{"formula": "NaLi2N", "sg": "R-3m", "xc": "r²SCAN", "volume of the conventional unit cell (hexagonal axes, 12 atoms) [Å³]": 141.1, "volume per atom [Å³]": 11.76}
{"formula": "Au4Pb2As2PSb", "sg": "Cm, #8", "xc": "PET-MAD-S 1.6 (machine-learned potential)", "unit-cell volume [Å³]": 507.0, "number of formula units Z": 2, "volume per atom [Å³]": 25.35}
{"formula": "L12 HfAl3", "xc": "PBEsol", "volume of the conventional unit cell (Z = 1) [Å³]": 66.64}
{"formula": "NbNO", "sg": "I41md, #109", "xc": "rev-vdW-DF2", "unit cell volume [Å³]": 162.5, "number of formula units Z": 4, "volume per atom [Å³]": 13.54}
{"formula": "BaLa2UO7", "sg": "Cmcm, #63", "xc": "PBE0", "cell volume (44 atoms) [Å³]": 744.5, "volume per atom [Å³]": 16.92}
{"formula": "Cs2Au2Cl5", "sg": "Cmmm, #65", "xc": "rev-vdW-DF2", "unit cell volume [Å³]": 584.8, "number of atoms in the cell": 18}
{"formula": "La6NiCdSn", "sg": "Immm, #71", "xc": "r²SCAN", "unit cell volume [Å³]": 1134, "number of formula units Z": 4}
{"formula": "K2Na2ZnAs2", "sg": "R-3m", "xc": "r2SCAN+rVV10", "cell volume V (hexagonal axes, Z = 3) [Å³]": 657.7, "volume per atom [Å³]": 31.32}
{"formula": "Lu6SeS12", "sg": "R-3, #148", "xc": "r²SCAN", "unit cell volume (hexagonal axes) [Å³]": 1269, "number of formula units Z": 3, "volume per atom [Å³]": 22.26}
{"formula": "Nb2MoPd", "sg": "P4/mmm, #123", "xc": "r²SCAN", "volume of the unit cell [Å³]": 66.68, "number of atoms in the cell": 4}
{"formula": "AgLa", "sg": "Pm-3m", "xc": "LDA", "unit-cell volume (2 atoms) [Å³]": 51.01}
{"formula": "AuInGeSe4", "sg": "I-4, #82", "xc": "SevenNet-l3i5 (machine-learned potential)", "conventional cell volume [Å³]": 381.8, "number of formula units Z": 2}
{"formula": "Ga2BiSbO8", "sg": "Cmmm, #65", "xc": "MACE-MPA-0 (machine-learned potential)", "conventional cell volume [Å³]": 283.1, "number of formula units Z": 2}
{"formula": "CsTlIn2Te4", "sg": "I422, #97", "xc": "r2SCAN+rVV10", "volume of the unit cell [Å³]": 574.7, "number of atoms in the cell": 16}
{"formula": "InGaAs2", "sg": "P3m1, #156", "xc": "PBEsol", "cell volume (4 atoms) [Å³]": 101.8}
{"formula": "Ba2AuUO6", "sg": "I4/m, #87", "xc": "r²SCAN", "volume of the conventional unit cell [Å³]": 325.4, "number of formula units Z": 2}
{"formula": "Mg4Zn3O7", "sg": "C2/m, #12", "xc": "r2SCAN+rVV10", "unit cell volume [Å³]": 263.4, "number of atoms in the cell": 28}
{"formula": "Hg3In", "sg": "C222, #21", "xc": "r2SCAN+rVV10", "volume of the conventional unit cell (8 atoms) [Å³]": 198.6}
{"formula": "Ba2FeNbO6", "sg": "Fm-3m, #225", "xc": "MACE-MPA-0 (machine-learned potential)", "cell volume [Å³]": 555.7, "number of formula units Z": 4}
{"formula": "Pt5PbGe", "sg": "P4/mmm, #123", "xc": "r2SCAN+SOC", "conventional cell volume (Z = 1) [Å³]": 117.8}
{"formula": "NaGeSiH", "sg": "P3m1, #156", "xc": "r²SCAN", "volume of the conventional unit cell [Å³]": 71.12, "number of formula units Z": 1, "volume per atom [Å³]": 17.78}
{"formula": "Ca2PdAl3", "sg": "P63/mmc, #194", "xc": "PBEsol", "unit cell volume [Å³]": 236.6, "number of atoms in the cell": 12, "volume per atom [Å³]": 19.72}
{"formula": "RbTlSeO3", "sg": "P-3, #147", "xc": "r²SCAN", "volume of the unit cell [Å³]": 253.7, "number of atoms in the cell": 12}
{"formula": "WNb2Ge2Si4", "sg": "C2/m, #12", "xc": "r²SCAN", "volume of the unit cell [Å³]": 265.6, "number of atoms in the cell": 18, "volume per atom [Å³]": 14.75}